When Mn<sub>2</sub>Si<sub>2</sub>Tb [I4/mmm, No. 139] is calculated with DFT-r2SCAN, the ZPE-induced relative change in equilibrium volume is 0.63 % of volume, the equilibrium volume at 300 K is 16.85 A^3/atom, the density at 300 K is 6.41 g/cm3, the static-lattice bulk modulus is 86 GPa, the bulk modulus at 0 K is 85 GPa and the bulk modulus at 300 K is 83 GPa.